compound, space group, theory, remark, magnetic moment [μB/formula unit]
rhombohedral Fe2Sb3, R-3c, SCAN+rVV10, other calculations of this phase find no net moment, 2.55
Cs2CoS2, Ibam, r2SCAN meta-GGA, -, 0.00
monoclinic Y4CS, P2/m, r2SCAN meta-GGA, -, 0.00
monoclinic MnFeAs2O6, Cm, DFT (PBE), another spin order may be lower, 8.32
orthorhombic Mg3ZnO4, Pmn21, HSE06 hybrid DFT, -, 0.00
rhombohedral LuMo(PO4)3, R3c, r2SCAN meta-GGA, -, 0.00
Hg3TiTcO3F7, Pc, r2SCAN meta-GGA, -, 0.00
orthorhombic Ni5Pb, Cmmm, vdW-DF-cx+SOC, another spin order may be lower, 0.59